Simulation summary

| compound | symmetry | system | theory | remark | result |
|---|---|---|---|---|---|
| low-temperature germanium disulfide | #43 | - | r2SCAN+rVV10 and r2SCAN | signs depend on the cell's orientation | piezoelectric charge coefficient d15 -1.3 pC/N; piezoelectric charge coefficient d24 -8.7 pC/N; piezoelectric charge coefficient d31 -2.1 pC/N; piezoelectric charge coefficient d32 1.1 pC/N; piezoelectric charge coefficient d33 -1.3 pC/N |
| KGa₅SnP₆ | #160 | - | HSE | - | calculated smallest direct band-gap energy Eg,dir 1.21 eV; ρ 3.96 g cm⁻³; decomposition energy (negative if stable) 25 meV atom⁻¹ |
| Cu2FeGeS4 | Pmn21 | - | r²SCAN | - | Cu 3d electron count per atom (filled states) 9.7; Cu 3d-band center vs. VBM (occupied states) -1.98 eV; Fe 3d electron count per atom (filled states) 6.4; Fe 3d-band center vs. VBM (occupied states) -2.99 eV; Ge 4s electron count per atom (filled states) 1.3; Ge 4s-band center vs. VBM (occupied states) -10.66 eV |
| Na₆ZnO₄ | #186 | - | r²SCAN | - | ΔHf -1.46 eV atom⁻¹ |
| Nb₆VW | #38 | - | r²SCAN | - | maximum ρλ over the transport axes 12.0 ×10⁻¹⁶ Ω m² |
| Cs₂InCl₅ | #123 | uniaxially strained by -0.5% along [100] | HSE06+BSE | - | binding energy of the first direct exciton 1.344 eV; 589 nm refractive index with excitonic contributions included 1.792 |
| Al₂SnO₄F₂ | #62 | - | r²SCAN | - | energy above the hull (EAH) 72 meV atom⁻¹; cohesive energy per atom 5.54 eV atom⁻¹; ρ 4.53 g cm⁻³; spin-orbit-corrected formation energy per atom -2.921 eV atom⁻¹ |
| Ca5SeS4 | C2/m | electrons | r2SCAN with spin–orbit coupling | - | peak thermoelectric power factor per relaxation time at 300 K 11 ×10¹⁰ W/(m K² s); peak thermoelectric power factor per relaxation time at 600 K 31 ×10¹⁰ W/(m K² s); peak thermoelectric power factor per relaxation time at 900 K 55 ×10¹⁰ W/(m K² s) |